Calculated properties

[r²SCAN] rhombohedral Ti4CN3 (space group R-3m), (01-18) facet: work function = 3.04 eV
[r²SCAN] orthorhombic Mg5Au6Ga (space group Immm), (001) facet, 20.8 Å thick layer: work function = 4.07 eV